r2SCAN gives tetragonal Ba₃ScInN₄ (space group P4/nmm, #129) an E_f of -0.76 eV atom⁻¹. r2SCAN+U gives CaMnGe2O6 (space group C2/c) an E_f of -2.33 eV atom⁻¹.